DFT results

We ran PBEsol on tetragonal Al₅CuTaW in P4/mmm and found that its formation energy is -0.2 eV per atom.